TbRbSeS (R3m) / r2SCAN+rVV10 / average electron effective mass 0.53 m0